First-principles data

1. BaCe2CoN4 (space group Cmcm): DFT (r2SCAN) electron effective mass m* 11.00 m_e